Calculated properties

formula; functional; remark; high-frequency dielectric constant ε_∞; zero-frequency dielectric constant
Sn/Hf-doped In2O3 glass (17 cation % Sn and 7 cation % Hf); r²SCAN+rVV10; a learned potential made the glass; 4.39; 16.8
Si29.7Zr9.9O23N37.5 glass; r²SCAN+rVV10; a learned potential made the glass; 4.20; 10.8